crystal, space group, functional, result
C10H2I2O2S2, P21/c, r2SCAN+rVV10, average Bader volume of C 9.9 Å3; average Bader volume of H 5.2 Å3; average Bader volume of O 18.3 Å3; average Bader volume of S 25.3 Å3; average Bader volume of I 45.2 Å3
K₄MnNp₃Te₈, No. 166, r2SCAN+rVV10, average Bader volume of K 22.4 Å3; average Bader volume of Mn 15.3 Å3; average Bader volume of Np 23.5 Å3; average Bader volume of Te 48.6 Å3
Ti3MnGa2C2, P3m1, DFT (r2SCAN), average Bader volume of Ti 9.6 Å3; average Bader volume of Mn 10.3 Å3; average Bader volume of Ga 20.5 Å3; average Bader volume of C 12.0 Å3
La₂CoGa₁₀, No. 139, DFT (r2SCAN), average Bader volume of La 22.9 Å3; average Bader volume of Co 14.7 Å3; average Bader volume of Ga 18.5 Å3
C₁₂H₂₃N₂P, No. 36, r2SCAN+rVV10, average Bader volume of C 9.5 Å3; average Bader volume of H 6.7 Å3; average Bader volume of P 16.6 Å3; average Bader volume of N 17.7 Å3
samarium formate, No. 160, DFT (r2SCAN), average Bader volume of Sm 15.1 Å3; average Bader volume of H 4.5 Å3; average Bader volume of C 5.8 Å3; average Bader volume of O 13.7 Å3
Sc₁₁Ni₄In₉, No. 65, DFT (r2SCAN), average Bader volume of Sc 12.4 Å3; average Bader volume of Ni 20.8 Å3; average Bader volume of In 28.9 Å3
Sr₂AgGe₂Si, No. 69, DFT (r2SCAN), average Bader volume of Sr 20.0 Å3; average Bader volume of Ag 26.6 Å3; average Bader volume of Ge 28.0 Å3; average Bader volume of Si 26.2 Å3
Ti₂PtGe₂, No. 12, DFT (r2SCAN), average Bader volume of Ti 11.2 Å3; average Bader volume of Pt 22.0 Å3; average Bader volume of Ge 18.3 Å3
K2Li2SrF7, C2/m, DFT (r2SCAN), average Bader volume of K 18.7 Å3; average Bader volume of Li 2.7 Å3; average Bader volume of Sr 15.2 Å3; average Bader volume of F 14.1 Å3
CuAg₂Zn₃, No. 65, DFT (r2SCAN), average Bader volume of Cu 13.3 Å3; average Bader volume of Ag 17.5 Å3; average Bader volume of Zn 12.9 Å3
HfMnAu6, C2/m, DFT (r2SCAN), average Bader volume of Hf 12.6 Å3; average Bader volume of Mn 11.5 Å3; average Bader volume of Au 19.3 Å3